Computed values

According to AMSET without the carriers' screening of phonons (r2SCAN's bands fitted to HSE06's, with spin-orbit coupling), ZnAl2GeN4 [Pmn21] (temperature: 900, bands: hse06, carriers: electrons, doping: 19) has a Seebeck coefficient calculated with AMSET at 900 K and an electron concentration of 10¹⁹ cm⁻³ of -249 μV K⁻¹, a peak n-type thermoelectric power factor S²σ at 900 K from AMSET of 4.3 μW/(cm K²), an AMSET-calculated best-axis power factor (PF) at 900 K, maximized over electron concentration of 4.4 μW/(cm K²), an n-type power factor anisotropy at 900 K (AMSET, best-axis peak over worst-axis value at the same doping) of 1.1 and a maximum n-type thermoelectric figure of merit at 900 K for an assumed κ_L of 0.30.